Calculated properties

compound; symmetry; theory; remark; total magnetic moment [μB/formula unit]
Ag2NiGeO4; P2/m, No. 10; r2SCAN+U; -; 0.00
Ca2YV3O8; P-1; PBE+U; another spin order may be lower; 6.01
intermetallic Ti5Mn4Ag; P4/mmm, No. 123; DFT (r2SCAN); the magnetic order is undecided; 2.11
Cs2CdSiO4; I-4; hybrid DFT (HSE06); -; 0.00
boron iodide; P6_3/m, No. 176; rev-vdW-DF2; -; 0.00
In2BiAs; I-42d; DFT (r2SCAN); -; 0.00
potassium hexafluoroiridate(IV); P-3m1, No. 164; DFT (PBEsol); other calculations of this phase find no net moment; 1.00
hafnium tantalum vanadium sulfide (Hf2TaVS8); P3m1, No. 156; PBEsol+SOC; another spin order may be lower; 1.06
potassium thallium tin selenide (KTlSnSe5); I4/mcm, No. 140; r2SCAN+rVV10; -; 0.00
InCr2SbO6; R3, No. 146; PBE+U; another spin order may be lower; 6.0
MnCo3Si2; P-3m1; DFT (r2SCAN); -; 6.0
intermetallic Zr3ReIn2; P4/mmm, No. 123; DFT (PBEsol); -; 0.00
calcium palladium vanadium oxide (CaPd3V4O12); R-3, No. 148; r2SCAN+U; -; 4.0
zinc telluride; P6_3mc, No. 186; r2SCAN+rVV10; -; 0.00
manganese aluminum fluoride (MnAlF5); Immm, No. 71; DFT (PBEsol); other calculations of this phase find no net moment; 5.00
calcium nickel molybdenum oxide (Ca2NiMoO6); Fm-3m, No. 225; LAK; another spin order may be lower; 2.0
bismuth tribromide; C2/m, No. 12; r2SCAN+D4; -; 0.00
MgCd2Te3; Cc; HSEsol; -; 0.00
Sr2MnBiO6; Fm-3m; DFT (LDA); another spin order may be lower; 3.35
titanium chromium nitride (TiCrN2); P4/mmm, No. 123; DFT (PBE); other calculations of this phase find no net moment; 2.45
Bi2Ge7Te10; R-3m, No. 166; r2SCAN+rVV10; -; 0.00
Mg4NiRhCo2Sb4; I222, No. 23; HISS; another spin order may be lower; 3.62
LiAuI3Br; Pc, No. 7; r2SCAN+rVV10; -; 0.00
magnesium mercury antimonide (MgHgSb2); P2_1/c, No. 14; DFT (r2SCAN); -; 0.00